Computed values

compound	symmetry	system	lab value	theory	remark	result
stannite InZn₂CuS₄	-	zinc on the copper site (ZnCu)	-	HSE	-	ε(0/+) − Ev 2.01 eV; donor ionization energy (0/+) 0.03 eV
ordered SiSe₁.₅S₀.₅	Cm	selenium-site nitrogen (NSe), site 2a at 0.37 0 0.09, in the growth that favours it most	-	r2SCAN+rVV10 with HSE06 band edges	further charges may be stable	formation energy at the VBM for charge state 0 2.42 eV; formation energy at the VBM for charge state -1 3.72 eV
Bi₂BrF₅	Immm	-	-	HSE	-	calculated minimum direct band gap 4.62 eV; calculated energy gap including spin-orbit interaction 3.62 eV; calculated direct band gap with SOC 3.62 eV
CuAsO4	C2/c	-	-	r²SCAN	with most of the surface rearranged	degree of elongation of the equilibrium particle shape 1.18; flatness of the equilibrium crystal habit 1.24; relative area of the most exposed facet family in the Wulff construction 49 %; surface energy weighted by Wulff facet area fractions 0.545 J/m^2; formation energy E_f of 5 nm NPs -0.899 eV per atom; sphericity of the Wulff shape 0.86
Bi₂AsS₂	C2/m	sulfur-site bromine (BrS), site 4i at 0.47 0 0.76	-	HSE	-	ε(0/+) − Ev 0.68 eV; donor ionization energy (0/+) 0.00 eV
InAuLi₂	F4̄3m	-	-	HSE06 with spin–orbit coupling	-	S_undoped(300 K) 0 μV K⁻¹; S_undoped(600 K) 0 μV K⁻¹; S_undoped(900 K) -1 μV K⁻¹
TaNiBiO₆	P4₂nm	-	-	r2SCAN+U	-	AFM ordering temperature (TN) 1.0 K; molecular-field ordering temperature 15 K; asymptotic Curie temperature -18 K
Nd₄O₄Se₃	Amm2	at 600 K	-	r²SCAN	-	phonon frequency below which 50% of the heat is carried for a grain size of 100 nm 67 cm⁻¹; phonon frequency below which 90% of the heat is carried for a grain size of 100 nm 361 cm⁻¹
UCdK₂S₄	P2/m	-	-	r2SCAN+rVV10	-	formation enthalpy -1.48 eV per atom
Ga₂ScN₃	Cmc2₁	-	-	HSE	-	calculated band gap 3.64 eV
zinc-blende GaP	F-43m	Cd on Ga's site next to a vacancy of Ga	-	HSE	Cd_Ga–v_Ga(0) can rearrange into a lower defect; the host may rearrange around Cd_Ga–v_Ga(0); Cd_Ga–v_Ga can rearrange into a lower defect	total spin moment for q = 0 0 μB
α-Ca	-	-	C44 14 GPa (single crystal)	AM05	-	elastic stiffness constant C33 22.7 GPa; elastic stiffness constant C44 13.4 GPa; elastic stiffness constant C66 13.4 GPa
CoVB₃	Cmcm	-	-	r²SCAN	-	G 224 GPa; elastic modulus 540 GPa
ordered Sc₃.₅In₁.₅N	I4/mmm	-	-	r²SCAN	-	formation enthalpy -1.09 eV per atom
TaB(010) [Cmcm] deposited on GeAsSe(001) [Pnna]	-	-	-	r2SCAN+rVV10	this method failed a lab check: work of separation	W_sep 2.99 J/m^2
film of Ti₂AlN on BeTe(110)	-	-	-	r2SCAN with HSE06 band edges	this method failed a lab check: a barrier's change between two contacts on one III–V crystal; this method failed a lab check: a barrier's change between two nitrides or other such compounds on Si or Ge	barrier height ΦBn 1.69 eV; barrier height ΦBp 0.716 eV
Pd₄SrSi₂	Cmmm	-	-	r²SCAN	-	atomic volume 17.4 Å3/atom
Ti₂ZrPb₃O₉	Cm	self-localized hole	-	r²SCAN	no self-trapped carrier was found	E_trap 0.00 eV
V₂ZnO₆	Amm2	neutral vacancy on the oxygen sublattice (v_O) (1-fold site), 36-atom cell	-	GGA-PBEsol	doubtful: the moment doesn't fit the electron count, so bands are partly filled on this k-mesh	net μ_spin per cell 1.792 μB; highest spin moment of any atom 0.812 μB
NiLaSi₂	Cmcm	-	-	r²SCAN	-	vibrational Helmholtz free energy at 50 K 39 meV/atom; vibrational Helmholtz free energy at 100 K 36 meV/atom; vibrational Helmholtz free energy at 200 K 22 meV/atom; vibrational Helmholtz free energy at 298 K -3 meV/atom; vibrational Helmholtz free energy at 600 K -120 meV/atom; vibrational Helmholtz free energy at 1000 K -334 meV/atom
K₄SeSO₆	P3m1	-2% biaxial strain in the (0001) plane	-	PET-MAD-S 1.6 (machine-learned potential)	-	atomic volume 18.0 Å3/atom
ordered Mg₀.₅Cd₀.₅O	Cm	magnesium-site aluminum (AlMg), site 2a at 0.26 0 0.76	-	r2SCAN with HSE06 band edges	Its formation energy is below zero at every Fermi level, so either the crystal takes up this defect in bulk, or a competing phase that would limit it isn't listed	ε(0/+) − Ev 2.36 eV; donor ionization energy (0/+) 0.06 eV
Al₂Ca₂O₅	Fmmm	-	-	r²SCAN	-	Frohlich constant for electrons 2.09; conduction-band polaron binding energy 163 meV; electron polaron mass 0.72 m0; hole Fröhlich parameter αh 4.08; h⁺ polaron binding energy 333 meV; mean longitudinal optical phonon energy 76 meV
PtNiCo	Imm2	-	-	r2SCAN with spin–orbit coupling	-	m_orb(Co) for M ∥ b 0.090 μB
Al₃PdIr₂Zr₃	P6̄2m	-	-	SevenNet-l3i5 (machine-learned potential)	-	bulk modulus 154 GPa
LiRbCN₂	P2/c	-	-	r2SCAN shifted to the HSE06 gap	-	direct absorption onset at α = 1 μm⁻¹ 5.26 eV; calculated absorption onset relative to the band gap 0.69 eV; direct absorption onset at α = 10 μm⁻¹ 5.71 eV; absorption coefficient at 589 nm from direct transitions 0.00 per μm; photovoltaic efficiency limit of a 0.5 μm film from direct optical transitions 0.0 %
NiBaCl₅	Immm	-	-	r2SCAN+U+rVV10	-	conduction-band effective mass along b 0.80 m0
Fe₃Cr₃N₂	P312	2 + 2 superlattice	-	r²SCAN	doubtful	atomic volume 10.3 Å3/atom
Co10Te3	P63/mmc	-	-	r²SCAN	-	formation enthalpy 0.13 eV per atom
NiCr₂V₃	P4/mmm	-	-	r²SCAN	-	unscreened free-electron (Drude) plasma energy 3.90 eV; smallest principal value of unscreened ħω_p 3.37 eV; position of the lowest plasmon resonance 12.78 eV; αs (opaque sample) 41 %; visible light transmittance of a 10 nm film 16 %; hyperbolic bandwidth 0.00 eV
olivine-type Mg₂GeSe₄	-	selenium on the germanium site (SeGe)	-	HSE	-	ε(2−/−) − Ev 1.91 eV; Ec − ε(2−/−) 0.51 eV
Zr5Sn3N	P63/mcm	-	-	r²SCAN	-	C11 231 GPa; C12 86.5 GPa; C13 66.2 GPa; C33 240 GPa; C44 71.4 GPa